{"compound": "Ni2ScY", "space_group": "No. 225", "method": "r²SCAN", "Im ε_inter at ħω = 3 eV": 11, "Im ε_inter at ħω = 5 eV": 6.9}
{"compound": "Ho4CdS2", "space_group": "Cmcm", "method": "r²SCAN", "average volume per atom [A^3/atom]": 24.3}